Computed values

At the DFT-r2SCAN level, monoclinic Mg2Pd4Cu3 [C2/m, monoclinic] shows an average QTAIM charge of Mg of 1.60 e, an average QTAIM charge of Pd of -0.75 e and an average QTAIM charge of Cu of -0.06 e. According to r²SCAN+rVV10, monoclinic Ba6SbI5 [C2/m, monoclinic] has an average QTAIM charge of Ba of 1.20 e, an average QTAIM charge of Sb of -2.03 e and an average QTAIM charge of I of -1.04 e.